## Li4Hf3S8 (lithium hafnium sulfide) (space group #166)
r2SCAN+rVV10 results
density-of-states mass of the electrons: 1.30 mₑ
density-of-states mass of the holes: 2.40 mₑ
electrons' least distance to the next band, among the states near their edge: 0.00 eV
electron mass in the lightest direction: 0.49 mₑ
electron mass in the heaviest direction: 1.01 mₑ
distance from the electrons' edge to the other spin's: 0.00 eV